DFT results

r2SCAN meta-GGA gives Bi1 Li1 Pd1 in I4mm, no. 107 a total magnetic moment of 0.00 μB per formula unit.
r²SCAN+U gives Ag1 F14 Fe4 in P21/c, no. 14 a total magnetic moment of 0.00 μB per formula unit.
r2SCAN meta-GGA predicts that Au4 Y3 Zn2 in Amm2, no. 38 has a total magnetic moment of 0.00 μB per formula unit.
HSE06 hybrid DFT predicts that Co4 Cu2 Ni1 Pd1 in P4/mmm, no. 123 (remark: another spin order may be lower) has a total magnetic moment of 8.87 μB per formula unit.
r2SCAN meta-GGA predicts that Ba1 Nb2 O11 P2 in R-3m, no. 166 has a total magnetic moment of 0.00 μB per formula unit.
r²SCAN+rVV10 gives Cs1 Ge2 Pt1 Rb1 in P-1, no. 2 a total magnetic moment of 0.00 μB per formula unit.
DFT (PBEsol) predicts that Fe5 Mn1 Pt6 in Immm, no. 71 (remark: not the ground state) has a total magnetic moment of 19.69 μB per formula unit.
r2SCAN meta-GGA predicts that Cs6 Np1 O6 in R-3, no. 148 has a total magnetic moment of 1.00 μB per formula unit.
optB88-vdW gives Fe3 Ge8 Ti1 in C222, no. 21 (remark: another spin order may be lower) a total magnetic moment of 2.49 μB per formula unit.
r2SCAN meta-GGA gives Cu1 S16 Se15 Y16 in P1, no. 1 a total magnetic moment of 0.00 μB per formula unit.
r2SCAN meta-GGA gives Mg5 P8 in C2/m, no. 12 a total magnetic moment of 0.00 μB per formula unit.
HSE06+D3 gives tetragonal tin difluoride a total magnetic moment of 0.00 μB per formula unit.
r2SCAN meta-GGA predicts that Ge5 Y1 in Cmmm, no. 65 has a total magnetic moment of 0.00 μB per formula unit.
HSEsol predicts that aluminum orthotantalate in C2/m, no. 12 has a total magnetic moment of 0.00 μB per formula unit.
SOGGA11 gives Co3Si in Cmcm a total magnetic moment of 2.86 μB per formula unit.
r2SCAN meta-GGA gives Cl1 Li7 N2 in C2/c, no. 15 a total magnetic moment of 0.00 μB per formula unit.